Computed values

Task: estimate the HSE06 with spin–orbit coupling result for free carriers (electrons) in W2NiB2 (No. 71).
Answer: Seebeck coefficient α for a doping density of 1e+18/cm³ at 300 K -6 μV/K, Seebeck coefficient α for a doping density of 1e+19/cm³ at 300 K -7 μV/K, Seebeck coefficient α for a doping density of 1e+20/cm³ at 300 K -18 μV/K and Seebeck coefficient α for a doping density of 1e+21/cm³ at 300 K -47 μV/K